{"compound": "NbPt", "space_group": "P2/m", "method": "DFT-PBEsol", "cell volume V [Å³]": 95.04, "number of atoms in the cell": 6}
{"compound": "Cu5AuSnGe", "space_group": "Pmm2", "method": "DFT (r2SCAN)", "volume of the conventional unit cell (8 atoms) [Å³]": 113.0}
{"compound": "Ca2PbIrO6", "space_group": "Pc", "method": "DFT (r2SCAN)", "cell volume V (Z = 2) [Å³]": 265.4}
{"compound": "NiIrSbO6", "space_group": "P42nm", "method": "r²SCAN+U", "unit cell volume (18 atoms) [Å³]": 195.3}
{"compound": "Ba3Pd2Ag7", "space_group": "R-3m", "method": "DFT (r2SCAN)", "volume of the unit cell (hexagonal axes) [Å³]": 839.4, "number of formula units Z": 3}
{"compound": "full-Heusler Pd2TiSn", "method": "vdW-DF3-opt2", "volume of the unit cell [Å³]": 264.3, "number of atoms in the cell": 16, "volume per atom [Å³]": 16.52}
{"compound": "TiMo2WS8", "space_group": "P3m1", "method": "PBE+D3(BJ)", "unit cell volume [Å³]": 210.0, "number of formula units Z": 1}
{"compound": "Cs2SrZn2S4", "space_group": "C2/m", "method": "r²SCAN+D3(BJ)-ATM", "cell volume (18 atoms) [Å³]": 497.5, "volume per atom [Å³]": 27.64}
{"compound": "Sr6Pd3Pt", "space_group": "P21/m", "method": "DFT (r2SCAN)", "cell volume V [Å³]": 658.4, "number of atoms in the cell": 20, "volume per atom [Å³]": 32.92}
{"compound": "CeMnNiGe2", "space_group": "I-4m2", "method": "MS-PBEl", "remark": "doubtful", "unit cell volume [Å³]": 173.0, "number of atoms in the cell": 10, "volume per atom [Å³]": 17.30}
{"compound": "In2SnN", "space_group": "P63/mmc", "method": "optPBE-vdW", "volume of the unit cell [Å³]": 170.0, "number of atoms in the cell": 8, "volume per atom [Å³]": 21.25}
{"compound": "TiS2", "space_group": "P-3m1", "method": "optB88-vdW", "volume of the unit cell (Z = 1) [Å³]": 58.59}